First-principles data

AuGaSSe (space group R3m) was studied in r2SCAN+D3(BJ), where its unit-cell volume (hexagonal axes, 24 atoms) equals 566.8 Å³ and its volume per atom equals 23.62 Å³.
Within mBEEF, IrPd (space group Fddd) is found to have a unit-cell volume (Z = 8) of 222.7 Å³.
Within PET-OMat-S (machine-learned potential), CaHgSn2 (space group P4/mmm) is found to have a unit-cell volume of 105.7 Å³ and a number of atoms in the cell of 4.
Sr4LaSe5 (space group I4/mmm) was studied in r2SCAN+rVV10, where its unit-cell volume (20 atoms) equals 595.0 Å³.
Within r2SCAN, Sc2Ni3 (space group Cmce) is found to have a unit-cell volume (20 atoms) of 298.7 Å³.
Within rVV10, FeIr6Cu (space group P4/mmm) is found to have a unit-cell volume of 114.8 Å³ and a number of formula units Z of 1.
Fe7P (space group Im-3m) was studied in r2SCAN, where its unit-cell volume (Z = 2) equals 186.2 Å³.
Within MS0, YOH (space group R-3m) is found to have a unit-cell volume (hexagonal axes) of 227.4 Å³, a number of formula units Z of 6 and a volume per atom of 12.64 Å³.
TiTaCSi (space group R3m) was studied in PET-OMAD-S (machine-learned potential), where its unit-cell volume (hexagonal axes) equals 158.5 Å³ and its number of formula units Z equals 3.
Within r2SCAN, Mg3TaAu4 (space group P4/mmm) is found to have a unit-cell volume of 138.8 Å³ and a number of atoms in the cell of 8.
ScY2AlO6 (space group Cm) was studied in MACE-MPA-0 (machine-learned potential), where its unit-cell volume (20 atoms) equals 283.7 Å³.
IrS2 (iridium disulfide) (space group Pnma) was studied in PBEsol, where its unit-cell volume (Z = 8) equals 395.0 Å³ and its volume per atom equals 16.46 Å³.
Within r2SCAN+rVV10, NiSc7I12 (space group R-3) is found to have a unit-cell volume (hexagonal axes, Z = 3) of 1922 Å³ and a volume per atom of 32.04 Å³.
Li2TeO4 (space group P4122) was studied in r2SCANh, where its unit-cell volume (Z = 4) equals 299.9 Å³ and its volume per atom equals 10.71 Å³.
PbTeCl4 (space group I4/m) was studied in r2SCAN+rVV10, where its unit-cell volume equals 350.9 Å³ and its number of formula units Z equals 2.
K2YBiSe2S2 (space group P2/m) was studied in PBEsol, where its unit-cell volume (8 atoms) equals 219.8 Å³ and its volume per atom equals 27.47 Å³.
Within r2SCAN, Pb4Zr2Sb2O13 (space group Imm2) is found to have a unit-cell volume of 611.7 Å³ and a number of atoms in the cell of 42.
Mg4SnSiO8 (space group F-43m) was studied in MACE-MPA-0 (machine-learned potential), where its unit-cell volume equals 605.2 Å³ and its number of formula units Z equals 4.
CaScCu2Pb2 (space group P-3m1) was studied in HISS, where its unit-cell volume (Z = 1) equals 134.0 Å³.
Within r2SCAN, pyrite-type zinc diselenide is found to have a unit-cell volume of 250.9 Å³ and a number of atoms in the cell of 12.
Within PBEsol, Zr4ZnInC2 (space group P-6m2) is found to have a unit-cell volume (Z = 1) of 138.0 Å³.
Ca3NbO5 (space group P-1) was studied in r2SCAN, where its unit-cell volume equals 706.3 Å³ and its number of formula units Z equals 6.
WSSe (space group Cm) was studied in PBE+D3(BJ), where its unit-cell volume (12 atoms) equals 224.6 Å³ and its volume per atom equals 18.71 Å³.
Within revPBE, TiO2 (titanium dioxide) (space group P6_222) is found to have a unit-cell volume of 180.8 Å³ and a number of formula units Z of 3.
Within r2SCAN, KCa7 (space group Im-3m) is found to have a unit-cell volume of 728.5 Å³ and a number of formula units Z of 2.
Within LDA, ZrSiGe2 (space group P-4m2) is found to have a unit-cell volume of 95.35 Å³, a number of formula units Z of 1 and a volume per atom of 23.84 Å³.
Within PBEsol, Fe3CoPdNi (space group P4mm) is found to have a unit-cell volume (6 atoms) of 70.81 Å³ and a volume per atom of 11.80 Å³.
Within PBE+U, Pb2CuO2Br (space group R-3m) is found to have a unit-cell volume (hexagonal axes) of 417.4 Å³ and a number of formula units Z of 3.
Within r2SCAN, CaIrSi3 (space group I4mm) is found to have a unit-cell volume (Z = 2) of 172.8 Å³.
Within SOGGA, Sr4Cd5La (space group P4/mmm) is found to have a unit-cell volume of 305.7 Å³ and a number of atoms in the cell of 10.
NaCl-type gallium telluride was studied in rev-vdW-DF2, where its unit-cell volume equals 203.7 Å³, its number of formula units Z equals 4 and its volume per atom equals 25.46 Å³.
Ni3Zn2Si (space group Cmmm) was studied in r2SCAN, where its unit-cell volume (Z = 4) equals 272.4 Å³.